Computed values

Ca₃AuGe₃ (space group C2/m)
functional: r²SCAN
DOS at the Fermi level: 0.23 per eV per atom

VRuBi (space group P4/nmm)
functional: r2SCAN+rVV10
DOS at the Fermi level: 0.58 per eV per atom

TiSbS₄ (space group P2/m)
functional: r2SCAN+rVV10
DOS at the Fermi level: 0.39 per eV per atom

Ni2ZnIn2 (space group P-3m1)
functional: r²SCAN
DOS at the Fermi level: 0.38 per eV per atom

SrMg4ZnIn2 (space group R-3m)
functional: r²SCAN
DOS at the Fermi level: 0.30 per eV per atom

Ti₂NbGe₆ (space group C222)
functional: r²SCAN
DOS at the Fermi level: 0.32 per eV per atom

Ba₂PdAgAl₆ (space group R3̄m)
functional: r²SCAN
DOS at the Fermi level: 0.23 per eV per atom

Nb₅Ge₃B (space group P6₃/mcm)
functional: r²SCAN
DOS at the Fermi level: 0.49 per eV per atom

Y₂ScGa₂ (space group C2/m)
functional: r²SCAN
DOS at the Fermi level: 0.60 per eV per atom

Ba₃O (space group Cmme)
functional: r2SCAN+rVV10
DOS at the Fermi level: 0.83 per eV per atom

YAuGa2 (space group Cmcm)
functional: r²SCAN
DOS at the Fermi level: 0.34 per eV per atom

BaFeIrAs₂ (space group I4̄m2)
functional: r²SCAN
DOS at the Fermi level: 0.65 per eV per atom

Y6GeSe3S2 (space group C2/m)
functional: r²SCAN
DOS at the Fermi level: 0.35 per eV per atom

La₂Ir₃PdSn₄ (space group P4̄m2)
functional: r²SCAN
DOS at the Fermi level: 0.64 per eV per atom

MnNbS4 (space group C2/m)
functional: r2SCAN+rVV10
DOS at the Fermi level: 0.32 per eV per atom

Zr6VAs2 (space group P-62m)
functional: r²SCAN
DOS at the Fermi level: 0.77 per eV per atom